Computed values

Calculations on DyPr2Te6Tl3 in No. 12 with r²SCAN+rVV10 (remark: 4f levels left out) yield an E_above_hull of 3 meV/atom, a mass per unit volume of 7.10 g/cm3 and a formation energy with SOC of -1.207 eV per atom.
With r²SCAN+U, we obtain for Ba2CuMnO14P4 in No. 1 an E_above_hull of 5 meV/atom and a mass per unit volume of 4.25 g/cm3.